{"formula": "tetragonal LaRu2P2", "sg": "I4/mmm", "xc": "r2SCAN meta-GGA", "phonon energy ħω below which 50% of the resistivity ρ(77 K) arises [meV]": 8.7}
{"formula": "tetragonal Y4Co3Ga16", "sg": "P4/mmm", "xc": "r2SCAN meta-GGA", "phonon energy ħω below which 50% of the resistivity ρ(77 K) arises [meV]": 14}
{"formula": "orthorhombic ScSi", "sg": "Pnma", "xc": "r2SCAN meta-GGA", "phonon energy ħω below which 50% of the resistivity ρ(77 K) arises [meV]": 23}
{"formula": "orthorhombic NbNiB", "sg": "Cmcm", "xc": "r2SCAN meta-GGA", "phonon energy ħω below which 50% of the resistivity ρ(77 K) arises [meV]": 17}
{"formula": "cubic Hf6Al2N", "sg": "Fm-3m", "xc": "r2SCAN meta-GGA", "phonon energy ħω below which 50% of the resistivity ρ(77 K) arises [meV]": 12}
{"formula": "tetragonal Ca2YAg3", "sg": "P4/mmm", "xc": "r2SCAN meta-GGA", "phonon energy ħω below which 50% of the resistivity ρ(77 K) arises [meV]": 7.7}
{"formula": "V4Al3", "sg": "I4/mmm", "xc": "r2SCAN meta-GGA", "phonon energy ħω below which 50% of the resistivity ρ(77 K) arises [meV]": 22}
{"formula": "NbRh3", "sg": "Pm-3m", "xc": "r2SCAN meta-GGA", "phonon energy ħω below which 50% of the resistivity ρ(77 K) arises [meV]": 20}
{"formula": "rhombohedral InSb2Te4", "sg": "R-3m", "xc": "r2SCAN meta-GGA", "phonon energy ħω below which 50% of the resistivity ρ(77 K) arises [meV]": 6.3}
{"formula": "tetragonal Lu2Cu2In", "sg": "P4/mbm", "xc": "r2SCAN meta-GGA", "phonon energy ħω below which 50% of the resistivity ρ(77 K) arises [meV]": 9.9}
{"formula": "cubic Pt7Cu", "sg": "Fm-3m", "xc": "PBEsol+SOC", "phonon energy ħω below which 50% of the resistivity ρ(77 K) arises [meV]": 12}
{"formula": "hexagonal ScRu6P4", "sg": "P-6m2", "xc": "r2SCAN meta-GGA", "phonon energy ħω below which 50% of the resistivity ρ(77 K) arises [meV]": 14}
{"formula": "tetragonal LaRh2P2", "sg": "P4/nmm", "xc": "r2SCAN meta-GGA", "phonon energy ħω below which 50% of the resistivity ρ(77 K) arises [meV]": 15}
{"formula": "Nb2Si", "sg": "I4/mcm", "xc": "r2SCAN meta-GGA", "phonon energy ħω below which 50% of the resistivity ρ(77 K) arises [meV]": 17}
{"formula": "tetragonal Ba2Ga7Sn", "sg": "P-4m2", "xc": "r2SCAN meta-GGA", "phonon energy ħω below which 50% of the resistivity ρ(77 K) arises [meV]": 9.8}
{"formula": "Sc3SnC", "sg": "Pm-3m", "xc": "r2SCAN meta-GGA", "phonon energy ħω below which 50% of the resistivity ρ(77 K) arises [meV]": 24}
{"formula": "cubic Ni2Zn3Si", "sg": "Fd-3m", "xc": "r2SCAN meta-GGA", "phonon energy ħω below which 50% of the resistivity ρ(77 K) arises [meV]": 16}
{"formula": "CaPdSi", "sg": "P21/c", "xc": "r2SCAN meta-GGA", "phonon energy ħω below which 50% of the resistivity ρ(77 K) arises [meV]": 9.9}
{"formula": "orthorhombic CaNbO3", "sg": "Pnma", "xc": "r2SCAN meta-GGA", "phonon energy ħω below which 50% of the resistivity ρ(77 K) arises [meV]": 19}
{"formula": "hexagonal InTi4N2S", "sg": "P-6m2", "xc": "r2SCAN meta-GGA", "phonon energy ħω below which 50% of the resistivity ρ(77 K) arises [meV]": 25}